DFT results

crystal & space group & theory & result \\
\hline
Li2CoOSe & Pmma & r2SCAN & max. atomic moment 2.29 Bohr magnetons; saturation magnetic polarisation J_s 0.00 T; energy of the lowest non-ferromagnetic order relative to the ferromagnetic state -92 meV per magnetic atom \\
Ag2Cu7O8 & P2/m, No. 10 & r2SCAN & max. atomic moment 0.51 Bohr magnetons; saturation magnetic polarisation J_s 0.00 T; Fermi-level spin polarization magnitude 0.0 % \\
AlMoF6 & R-3, No. 148 & r2SCAN & max. atomic moment 1.74 Bohr magnetons; saturation magnetic polarisation J_s 0.36 T; energy of the lowest non-ferromagnetic order relative to the ferromagnetic state 0.0 meV per magnetic atom \\
MnNiIn & P6_3/mmc, No. 194 & r2SCAN & max. atomic moment 3.95 Bohr magnetons; saturation magnetic polarisation J_s 1.05 T; Fermi-level spin polarization magnitude 11 %; energy of the lowest non-ferromagnetic order relative to the ferromagnetic state 78 meV per magnetic atom \\
VCrBe4 & F-43m, No. 216 & r2SCAN & max. atomic moment 2.25 Bohr magnetons; saturation magnetic polarisation J_s 0.15 T; Fermi-level spin polarization magnitude 27 % \\
MgFeO2 & C2/c, No. 15 & r2SCAN+U & max. atomic moment 3.40 Bohr magnetons; saturation magnetic polarisation J_s 0.00 T; energy of the lowest non-ferromagnetic order relative to the ferromagnetic state -24.6 meV per magnetic atom \\
Fe5GeB2 & I4/mcm & r2SCAN & max. atomic moment 2.63 Bohr magnetons; saturation magnetic polarisation J_s 1.65 T; Fermi-level spin polarization magnitude 44 %; energy of the lowest non-ferromagnetic order relative to the ferromagnetic state 23 meV per magnetic atom \\
RbFeTe2 & Cccm, No. 66 & r2SCAN+rVV10 & max. atomic moment 3.35 Bohr magnetons; saturation magnetic polarisation J_s 0.00 T; energy of the lowest non-ferromagnetic order relative to the ferromagnetic state -355.8 meV per magnetic atom \\